r2SCAN+rVV10 gives C16H11AgF2N3O2P (space group P-1) an incompressibility of 22 GPa.

r2SCAN predicts that Mn2Rh4GaAl (space group P4/mmm, #123) has an incompressibility of 199 GPa.

r2SCAN gives Ba3Pd4Sn4 (space group Immm, #71) an incompressibility of 59 GPa.

r2SCAN+rVV10 predicts that Sc3SnO (space group Cmcm) has an incompressibility of 107 GPa.

PBEsol predicts that SrIr2SiGe (space group I4mm, #107) has an incompressibility of 118 GPa.

SevenNet-l3i5 (machine-learned potential) gives HfAu2Mg (space group P4/mmm) an incompressibility of 104 GPa.

r2SCAN+rVV10 gives SbAsTe3 (space group Pnma, #62) an incompressibility of 25 GPa.

HSE06 predicts that AgCuAl (space group P-6m2, #187) has an incompressibility of 105 GPa.

r2SCAN+rVV10 predicts that arsenic(V) fluoride (space group I4/m, #87) has an incompressibility of 28 GPa.

r2SCAN predicts that V5WSi2 (space group P-4m2, #115) has an incompressibility of 222 GPa.

r2SCAN+rVV10 predicts that ZnAlAsSe (space group R3m, #160) has an incompressibility of 72 GPa.

r2SCAN+rVV10 predicts that VSbO2F6 (space group P-1, #2) has an incompressibility of 17 GPa.

PBEsol gives Li2PdAl (space group F-43m, #216) an incompressibility of 75 GPa.

PET-OMAD-S (machine-learned potential) predicts that Sn2GeSi (space group R3m) has an incompressibility of 53 GPa.

r2SCAN predicts that Mg7MnScGa8Al7O32 (space group P1) has an incompressibility of 198 GPa.

r2SCAN+U+rVV10 gives MnPO3F·2H2O (space group P-1, #2) an incompressibility of 46 GPa.

r2SCAN+rVV10 gives sodium tin tribromide (space group R3c, #161) an incompressibility of 14 GPa.

r2SCAN gives Yb2MgSi2 (space group P4/mbm) an incompressibility of 62 GPa.

r2SCAN+rVV10 predicts that LaSbS3 (space group P21/c, #14) has an incompressibility of 30 GPa.

r2SCAN gives HfTiN2 (space group P4/mmm, #123) an incompressibility of 283 GPa.

r2SCAN gives ZrTaMn (space group Imma) an incompressibility of 121 GPa.

HSE06 gives Y3SbBi2 (space group P-3m1, #164) an incompressibility of 60 GPa.

r2SCAN gives LuSn2 (space group Cmcm) an incompressibility of 66 GPa.

r2SCAN+rVV10 predicts that zinc thioindate (space group R3m, #160) has an incompressibility of 52 GPa.

r2SCAN gives SrAg10Al2 (space group Fmmm, #69) an incompressibility of 85 GPa.

r2SCAN predicts that Ti6Mn23 (space group Fm-3m, #225) has an incompressibility of 76 GPa.

r2SCAN gives Ba2Mg3Ga2 (space group C2/m) an incompressibility of 30 GPa.

r2SCAN predicts that antifluorite diberyllium carbide has an incompressibility of 207 GPa.

r2SCAN+U predicts that Sr16Co7GeTe8O48 (space group P-1, #2) has an incompressibility of 136 GPa.

r2SCAN gives Cu3MnS4 (space group P-43m, #215) an incompressibility of 44 GPa.

PET-OMat-S (machine-learned potential) gives HfZrTi8Mn2 (space group P-1) an incompressibility of 117 GPa.

r2SCAN gives Ca6MgAg2 (space group Immm, #71) an incompressibility of 26 GPa.